Simulation summary

Calculations on Zr4O7Se (Pmm2, orthorhombic) with MACE-MPA-0 (machine-learned potential) yield a conventional cell volume (12 atoms) of 169.6 Å³.
With PET-OMat-S+D3(BJ) (machine-learned potential), we obtain for BaCd2P2 (P-3m1) a conventional cell volume of 125.6 Å³, a number of formula units Z of 1 and a volume per atom of 25.12 Å³.
Calculations on Nb6Mo5Ni (Immm) with HISS yield a conventional cell volume (24 atoms) of 386.0 Å³.
Calculations on Rb2LaDySe4 (P2/m, monoclinic) with r2SCAN+rVV10 yield a conventional cell volume of 254.6 Å³ and a number of atoms in the cell of 8.
With PET-OMat-S (machine-learned potential), we obtain for Ba2Sr2RhAu (P-4m2, tetragonal) a conventional cell volume of 229.2 Å³ and a number of formula units Z of 1.
With r2SCAN+U, we obtain for MnVO2 (R-3m, rhombohedral) a conventional cell volume (hexagonal axes) of 126.0 Å³ and a number of formula units Z of 3.
Calculations on ScRu3B (Pm-3m, cubic) with DFT-PBE yield a conventional cell volume (5 atoms) of 69.95 Å³.
With HSE06+D3(BJ), we obtain for V2MoTe6 (C2/m, monoclinic) a conventional cell volume (18 atoms) of 406.3 Å³.
Calculations on SrLa2Mn2O7 (I4/mmm, tetragonal) with r2SCAN+U yield a conventional cell volume (24 atoms) of 312.7 Å³.
Calculations on Cs2IrCl6 (Fm-3m) with DFT-PBEsol yield a conventional cell volume of 1034 Å³, a number of atoms in the cell of 36 and a volume per atom of 28.72 Å³.
With DFT-PBEsol, we obtain for CsYIn2I2Br4 (P1, triclinic) a conventional cell volume of 382.1 Å³ and a number of formula units Z of 1.
With DFT-PBEsol, we obtain for VMo6 (R-3m) a conventional cell volume (hexagonal axes) of 314.4 Å³ and a number of atoms in the cell of 21.
With MS-PBEl, we obtain for TiRh2Al (P4/mmm, tetragonal) a conventional cell volume of 56.74 Å³ and a number of formula units Z of 1.
Calculations on Cs2Rb2KCuSb2 (R-3m, rhombohedral) with DFT (r2SCAN) yield a conventional cell volume (hexagonal axes) of 989.2 Å³, a number of atoms in the cell of 24 and a volume per atom of 41.22 Å³.
With vdW-DF-C09, we obtain for LiSbOS (R3m, rhombohedral) a conventional cell volume (hexagonal axes, 12 atoms) of 193.5 Å³ and a volume per atom of 16.12 Å³.
With Stillinger-Weber (force field), we obtain for HgZnSeTe (P3m1, trigonal) a conventional cell volume of 224.0 Å³ and a number of formula units Z of 2.